- CaN₂ (I4/mmm): DFT-r2SCAN constant-volume heat capacity at 50 K 7.5 J/(mol K), constant-volume heat capacity at 100 K 28.5 J/(mol K), constant-volume heat capacity at 200 K 51.9 J/(mol K), constant-volume heat capacity at 298 K 59.7 J/(mol K), constant-volume heat capacity at 600 K 68.1 J/(mol K), constant-volume heat capacity at 1000 K 71.7 J/(mol K)
- CaNiCN, (100) film, about 9 Å thick (on the ordered crystal's own axes), with Pb for the outermost Ca: PBEsol+DMFT γel 2.772 mJ/(mol K²)
- Co₂Ga₄Ni (I4/mmm): DFT-r2SCAN convex hull distance ΔE_hull 57 meV per atom, atomization energy per atom 3.86 eV per atom, electronic DOS g(EF) 0.43 per eV per atom, bare Sommerfeld coefficient 7.07 mJ/(mol K²), ρ_calc 8.27 g/cm^3
- CsFe₂P₂ (I4/mmm): PBEsol+DMFT γel 11.445 mJ/(mol K²)
- Au₆Cu₅Hf (Immm): DFT-r2SCAN convex hull distance ΔE_hull 55 meV per atom, atomization energy per atom 4.02 eV per atom, electronic DOS g(EF) 0.29 per eV per atom, bare Sommerfeld coefficient 8.3 mJ/(mol K²), ρ_calc 15.15 g/cm^3, SOC-corrected formation energy -0.167 eV per atom
- BaBi₂MgSr (Cmc2₁): r2SCAN+rVV10 constant-volume heat capacity at 50 K 69.0 J/(mol K), constant-volume heat capacity at 100 K 101.5 J/(mol K), constant-volume heat capacity at 200 K 117.5 J/(mol K), constant-volume heat capacity at 298 K 121.5 J/(mol K), constant-volume heat capacity at 600 K 124.0 J/(mol K), constant-volume heat capacity at 1000 K 124.5 J/(mol K)
- AsInO₃ (R3m): DFT-r2SCAN constant-volume heat capacity at 50 K 22.0 J/(mol K), constant-volume heat capacity at 100 K 47.0 J/(mol K), constant-volume heat capacity at 200 K 79.0 J/(mol K), constant-volume heat capacity at 298 K 96.5 J/(mol K), constant-volume heat capacity at 600 K 116.0 J/(mol K), constant-volume heat capacity at 1000 K 121.5 J/(mol K)
- Ca₃Pd₇Zn₂ (R3̄m): DFT-r2SCAN convex hull distance ΔE_hull 0.0 meV per atom, atomization energy per atom 3.85 eV per atom, electronic DOS g(EF) 0.36 per eV per atom, bare Sommerfeld coefficient 10.1 mJ/(mol K²), ρ_calc 7.57 g/cm^3
- NpSSb (P4/nmm): DFT-r2SCAN convex hull distance ΔE_hull 0.0 meV per atom, atomization energy per atom 4.80 eV per atom, electronic DOS g(EF) 0.04 per eV per atom, bare Sommerfeld coefficient 0.30 mJ/(mol K²), ρ_calc 8.70 g/cm^3, SOC-corrected formation energy -1.443 eV per atom
- Cl₉K₃LiV₂ (C2/m): r2SCAN+U convex hull distance ΔE_hull 33 meV per atom, electronic DOS g(EF) 0.26 per eV per atom, bare Sommerfeld coefficient 9.0 mJ/(mol K²), ρ_calc 2.52 g/cm^3
- GeLa (Cmcm): DFT-r2SCAN vibrational entropy S_vib at T = 50 K 11.0 J/(mol K), vibrational entropy S_vib at T = 100 K 33.0 J/(mol K), vibrational entropy S_vib at T = 200 K 63.4 J/(mol K), vibrational entropy S_vib at T = 298 K 82.4 J/(mol K), vibrational entropy S_vib at T = 600 K 116.8 J/(mol K), vibrational entropy S_vib at T = 1000 K 142.2 J/(mol K)
- CeUN2H (P4/nmm): DFT-r2SCAN convex hull distance ΔE_hull 7 meV per atom, atomization energy per atom 5.66 eV per atom, electronic DOS g(EF) 0.73 per eV per atom, bare Sommerfeld coefficient 8.55 mJ/(mol K²), ρ_calc 9.87 g/cm^3, SOC-corrected formation energy -1.408 eV per atom
- In₂Pd₃Sb (Cmcm): DFT-r2SCAN convex hull distance ΔE_hull 23 meV per atom, atomization energy per atom 3.78 eV per atom, electronic DOS g(EF) 0.43 per eV per atom, bare Sommerfeld coefficient 6.06 mJ/(mol K²), ρ_calc 9.18 g/cm^3, SOC-corrected formation energy -0.505 eV per atom
- N₆TiW₅ (P3m1): PBEsol+DMFT γel 12.36 mJ/(mol K²)
- VPd3 (Pm-3m), +2.4% biaxial strain in the (111) plane, other dimensions held: PBEsol+DMFT (remark: not the ground state) γel 82.96 mJ/(mol K²)
- Cs2Pd2NpSe4 (C2/m): r2SCAN+rVV10 convex hull distance ΔE_hull 74 meV per atom, atomization energy per atom 4.06 eV per atom, electronic DOS g(EF) 0.36 per eV per atom, bare Sommerfeld coefficient 7.65 mJ/(mol K²), ρ_calc 6.70 g/cm^3, SOC-corrected formation energy -1.137 eV per atom
- Cu₄LaSc (P6/mmm): DFT-r2SCAN convex hull distance ΔE_hull 9 meV per atom, atomization energy per atom 4.13 eV per atom, electronic DOS g(EF) 0.59 per eV per atom, bare Sommerfeld coefficient 8.40 mJ/(mol K²), ρ_calc 6.74 g/cm^3
- C8H5NiS5 (P21), at 1.5 GPa: PBEsol+DMFT γel 15.83 mJ/(mol K²)
- As₂CaNi₄Sb (P4/mmm): DFT-r2SCAN convex hull distance ΔE_hull 85 meV per atom, atomization energy per atom 4.08 eV per atom, electronic DOS g(EF) 0.62 per eV per atom, bare Sommerfeld coefficient 11.68 mJ/(mol K²), ρ_calc 7.01 g/cm^3, SOC-corrected formation energy -0.454 eV per atom
- Au₂InPd₈ (C2/m): DFT-r2SCAN convex hull distance ΔE_hull 0.0 meV per atom, atomization energy per atom 4.06 eV per atom, electronic DOS g(EF) 0.80 per eV per atom, bare Sommerfeld coefficient 20.9 mJ/(mol K²), ρ_calc 13.04 g/cm^3, SOC-corrected formation energy -0.240 eV per atom
- NbS₂Te₂W (P3m1): PBEsol+DMFT γel 13.584 mJ/(mol K²)
- V3W5 (Im-3m): PBEsol+DMFT γel 10.440 mJ/(mol K²)
- Ba₈O₂₂V₇ (C2/m): r2SCAN+U vibrational entropy S_vib at T = 50 K 92 J/(mol K), vibrational entropy S_vib at T = 100 K 285 J/(mol K), vibrational entropy S_vib at T = 200 K 636 J/(mol K), vibrational entropy S_vib at T = 298 K 906 J/(mol K), vibrational entropy S_vib at T = 600 K 1473 J/(mol K), vibrational entropy S_vib at T = 1000 K 1924 J/(mol K)
- SnTi₃ (Pm3̄m): PBEsol+DMFT γel 18.464 mJ/(mol K²)